Calculated properties

Formula; Symmetry; Theory; Theoretical band gap [eV]; experimental value
cubic EuO (europium monoxide); Fm-3m; HSE; 0.0; band gap = 1.12 eV